Computed values

With r2SCAN+U, scaled to measurement, we obtain for calcium ferrite-type MgAl2O4 in Pnma an energy of Mn²⁺'s emission from r2SCAN+U of 1.98 eV.